DFT results

Compound & Symmetry & Case & Theory & Remark & Result \\
\hline
4H-silicon carbide & - & complex formed by a magnesium dopant on a silicon site and an oxygen dopant on a carbon site & r²SCAN & - & transition level above valence band (+1/0) 0.05 eV; transition level above valence band (0/-1) 2.56 eV \\
HfBa$_2$O$_4$ & I4/mmm & - & r2SCAN+SOC & - & valence spin splitting 0.00 meV; valence spin splitting coefficient α 0.00 eV Å; conduction spin splitting 0.00 meV; conduction spin splitting coefficient α 0.00 eV Å \\
PbI$_2$/GeBi$_2$Te$_4$ van der Waals heterostructure & - & - & r2SCAN+rVV10 & - & binding energy 10.59 meV/Å²; spacing 3.761 Å \\
a-N-Si (42.9 at.% Si, balance N) & - & palladium dopant on a silicon site, site-to-site average & HSE06 & this method missed its lab check in oxides; a learned potential made the glass; often inside a band & vertical level above valence band (charge -2 to -3) 4.20 eV; vertical level below conduction band (charge -2 to -3) 0.01 eV \\
UB$_4$O$_8$ & C2/c & - & r2SCAN+U & - & electrons per atom (filled shells, U 6d) 1.3; band centre from the valence band top (filled shells, U 6d) -4.89 eV; electrons per atom (filled shells, U 5f) 2.6; band centre from the valence band top (filled shells, U 5f) -1.20 eV; electrons per atom (filled shells, B 2p) 1.1; band centre from the valence band top (filled shells, B 2p) -7.52 eV \\
Ba$_4$PIBr$_2$ & P2/m & - & r2SCAN+rVV10 & - & calculated band gap 0.00 eV \\
TiCrRu2Ir4 & P4/mmm & - & HSE06 & - & density of states within about 0.4 eV of the Fermi level 0.603 states/eV per atom; highest zone-centre vibration of the computed cell 265.7 cm⁻¹ \\
CuSmBaS$_3$ & Cmcm & - & r²SCAN & 4f levels left out & energy above hull 0.0 meV/atom; density 5.18 g/cm³ \\
Mg$_2$GeS$_4$ & Pnma & interstitial germanium & r2SCAN with HSE06 band edges & further charges may be stable & transition level above valence band (+4/+2) 0.57 eV; transition level below conduction band (+4/+2) 2.93 eV; transition level above valence band (+2/0) 2.17 eV; transition level below conduction band (+2/0) 1.32 eV \\
AuTbGe & P6$_3$mc & CB electrons & r2SCAN+SOC & The undoped crystal's own electrons and holes change the coefficient by 10 μV/K or more up to 10²¹ per cm³ at 300 K, up to 10²¹ at 600 K and up to 10²¹ at 900 K, and the second set's often at heavier doping and lower temperature too. Those values hang on the overlap, and on giving electrons and holes the same relaxation time. r2SCAN can close a real gap. In the DFT code and without spin-orbit coupling, HSE06 gives these bands no gap & Seebeck coefficient at 900 K (doping 1e+18 per cm³) -13 μV/K; Seebeck coefficient at 900 K (doping 1e+19 per cm³) -14 μV/K; Seebeck coefficient at 900 K (doping 1e+20 per cm³) -24 μV/K; Seebeck coefficient at 900 K (doping 1e+21 per cm³) -79 μV/K \\
D022 tantalum trialuminide & - & - & r²SCAN & - & unscreened plasma energy of free electrons 1.98 eV; lowest plasmon 18.08 eV; sunlight absorbed by an opaque piece 48 %; daylight through a 10 nm film 15 %; width of hyperbolic range 0.00 eV; mean interband ε2 from 800 to 2500 nm 12 \\
Mg6IrZn & I4/mmm & 193Ir Mössbauer spectrum & r²SCAN & - & isomer shift against Ir metal (Ir) 0.35 mm/s \\
Ga$_2$AuNi$_2$ & P4/mbm & - & r²SCAN & - & states at the Fermi level per eV per atom of its element (Ni 3d) 0.53; states at the Fermi level per eV per atom of its element (Au 5d) 0.12; states at the Fermi level per eV per atom of its element (Ga 4s) 0.034; states at the Fermi level per eV per atom of its element (Ga 4p) 0.27 \\
MgTi2O4 & Fd-3m & - & PBEsol+DMFT & - & largest lasting moment of a d shell in the paramagnet 0.410 μB; largest instantaneous moment of a d shell 1.348 μB; mass enhancement of the quasiparticles 1.756 \\
Be$_{15}$Pd$_2$Li(01$\bar{1}$1) & P3m1 & - & r²SCAN & - & surface energy 2.13 J/m² \\
C$_{10}$H$_{12}$N$_8$S$_2$Zn & C2/c & - & r2SCAN+rVV10 & - & electron density of states mass 7.7 m_e; effective density of conduction states at 300 K 5.4e+20 per cm³; distance to the next conduction band 0.00 eV; hole mass 34 m_e; hole density of states mass 17 m_e; effective density of valence states at 300 K 1.8e+21 per cm³ \\